Calculated properties

Formula	Space group	System	Functional	Remark	Result
NiSi2P3	Imm2	-	PBEsol+DMFT	-	electronic specific heat coefficient 3.864 mJ/(mol K²)
amorphous As25Ge24Te51	-	-	r2SCAN+rVV10	a learned potential made the glass	phonon entropy at room temperature 5.36 k_B per atom; energy of zero-point motion 22.6 meV per atom
La3SnSb	Cmmm	-	r2SCAN+rVV10	-	energy above hull (E_hull) 21 meV per atom; cohesive energy of the solid 4.85 eV atom⁻¹; DOS at EF 0.35 per eV per atom; band value of the electronic specific heat coefficient 4.20 mJ/(mol K²); D_calc 6.59 g/cm³; heat of formation with spin-orbit effects included -1.062 eV atom⁻¹
Ti5Zn4Al	P4/mmm	-	PBEsol+DMFT	-	electronic specific heat coefficient 35.62 mJ/(mol K²)
NiGeF6	R-3	-	r2SCAN+U	-	constant-volume heat capacity at 50 K 22.4 J/(mol K); constant-volume heat capacity at 100 K 67.2 J/(mol K); constant-volume heat capacity at 200 K 128.8 J/(mol K); constant-volume heat capacity at 298 K 158.4 J/(mol K); constant-volume heat capacity at 600 K 187.2 J/(mol K); constant-volume heat capacity at 1000 K 195.2 J/(mol K)
La2SnN	Cccm	-	r2SCAN+rVV10	-	energy above hull (E_hull) 136 meV per atom; cohesive energy of the solid 5.31 eV atom⁻¹; DOS at EF 0.38 per eV per atom; band value of the electronic specific heat coefficient 3.56 mJ/(mol K²); D_calc 5.97 g/cm³; heat of formation with spin-orbit effects included -1.136 eV atom⁻¹
CaPt2Zn5	Immm	-	r2SCAN meta-GGA	-	energy above hull (E_hull) 77 meV per atom; cohesive energy of the solid 3.11 eV atom⁻¹; DOS at EF 0.37 per eV per atom; band value of the electronic specific heat coefficient 6.88 mJ/(mol K²); D_calc 8.91 g/cm³; heat of formation with spin-orbit effects included -0.488 eV atom⁻¹
SrYAu2	P4/mmm	-	r2SCAN meta-GGA	-	energy above hull (E_hull) 47 meV per atom; cohesive energy of the solid 4.03 eV atom⁻¹; DOS at EF 0.75 per eV per atom; band value of the electronic specific heat coefficient 7.12 mJ/(mol K²); D_calc 9.35 g/cm³; heat of formation with spin-orbit effects included -0.863 eV atom⁻¹
C14 Laves phase ThMn2	-	-	r2SCAN meta-GGA	-	energy above hull (E_hull) 8 meV per atom; cohesive energy of the solid 4.15 eV atom⁻¹; DOS at EF 0.90 per eV per atom; band value of the electronic specific heat coefficient 6.36 mJ/(mol K²); D_calc 9.25 g/cm³; heat of formation with spin-orbit effects included -0.032 eV atom⁻¹
ordered AlSb0.5As0.5	P-4m2	-	r2SCAN+rVV10	-	constant-volume heat capacity at 50 K 12.6 J/(mol K); constant-volume heat capacity at 100 K 25.2 J/(mol K); constant-volume heat capacity at 200 K 39.6 J/(mol K); constant-volume heat capacity at 298 K 44.6 J/(mol K); constant-volume heat capacity at 600 K 48.4 J/(mol K); constant-volume heat capacity at 1000 K 49.4 J/(mol K)
MgCrVS4	Imma	-	r2SCAN meta-GGA	-	lattice vibrational entropy at 50 K 11.2 J/(mol K); lattice vibrational entropy at 100 K 43.4 J/(mol K); lattice vibrational entropy at 200 K 116.2 J/(mol K); lattice vibrational entropy at 298 K 174.3 J/(mol K); lattice vibrational entropy at 600 K 288.4 J/(mol K); lattice vibrational entropy at 1000 K 375.9 J/(mol K)
Mn2Pd3	I4/mmm	-	r2SCAN meta-GGA	-	energy above hull (E_hull) 18 meV per atom; cohesive energy of the solid 4.23 eV atom⁻¹; DOS at EF 0.28 per eV per atom; band value of the electronic specific heat coefficient 3.25 mJ/(mol K²); D_calc 9.65 g/cm³
CuO2F	C2221	-	PBEsol+DMFT	-	electronic specific heat coefficient 2.340 mJ/(mol K²)
Ti2Si	I4/mcm	-	PBEsol+DMFT	-	electronic specific heat coefficient 4.137 mJ/(mol K²)
TiZnIr2	P4/mmm	-	DFT (PBEsol)	-	αV/3 (300 K) 7.762 10⁻⁶/K; Grüneisen parameter at room temperature 2.081; Cp (300 K) 95.32 J/(mol K); entropy at 298.15 K 129.68 J/(mol K)
WPt2Zn	P4/mmm	-	r2SCAN meta-GGA	-	energy above hull (E_hull) 37 meV per atom; cohesive energy of the solid 5.61 eV atom⁻¹; DOS at EF 0.48 per eV per atom; band value of the electronic specific heat coefficient 4.52 mJ/(mol K²); D_calc 17.96 g/cm³; heat of formation with spin-orbit effects included -0.385 eV atom⁻¹
Sr2GaSnTe5	Cmc21	-	r2SCAN+rVV10	-	energy above hull (E_hull) 38 meV per atom; cohesive energy of the solid 3.59 eV atom⁻¹; DOS at EF 0.36 per eV per atom; band value of the electronic specific heat coefficient 7.74 mJ/(mol K²); D_calc 5.64 g/cm³; heat of formation with spin-orbit effects included -1.042 eV atom⁻¹
VS(110) surface	Pnma	t_film = 4.1 Å	PBEsol+DMFT	-	electronic specific heat coefficient 5.130 mJ/(mol K²)
Sr3Pt4Sn4	I-43m	-	r2SCAN meta-GGA	-	energy above hull (E_hull) 87 meV per atom; cohesive energy of the solid 4.55 eV atom⁻¹; DOS at EF 0.63 per eV per atom; band value of the electronic specific heat coefficient 16.3 mJ/(mol K²); D_calc 8.78 g/cm³; heat of formation with spin-orbit effects included -0.789 eV atom⁻¹
Ti5Co4Ni	P4/mmm	-	r2SCAN meta-GGA	-	energy above hull (E_hull) 18 meV per atom; cohesive energy of the solid 5.09 eV atom⁻¹; DOS at EF 0.71 per eV per atom; band value of the electronic specific heat coefficient 16.7 mJ/(mol K²); D_calc 6.64 g/cm³
Sc4O5	I4/m	-	r2SCAN, harmonic, at constant volume	-	r2SCAN harmonic phonon heat capacity at 298 K 177.3 J/(mol K)
Ag2CrCl6	P-1	-	r2SCAN+U+rVV10	-	energy above hull (E_hull) 34 meV per atom; DOS at EF 0.28 per eV per atom; band value of the electronic specific heat coefficient 5.94 mJ/(mol K²); D_calc 3.89 g/cm³
Pt2Te	Cmcm	-	r2SCAN+rVV10	-	energy above hull (E_hull) 85 meV per atom; cohesive energy of the solid 5.08 eV atom⁻¹; DOS at EF 0.64 per eV per atom; band value of the electronic specific heat coefficient 4.53 mJ/(mol K²); D_calc 13.85 g/cm³; heat of formation with spin-orbit effects included -0.125 eV atom⁻¹
Sc6AsP2Te3	C2/m	-	r2SCAN meta-GGA	-	energy above hull (E_hull) 37 meV per atom; cohesive energy of the solid 4.94 eV atom⁻¹; DOS at EF 0.46 per eV per atom; band value of the electronic specific heat coefficient 13.1 mJ/(mol K²); D_calc 4.91 g/cm³; heat of formation with spin-orbit effects included -1.551 eV atom⁻¹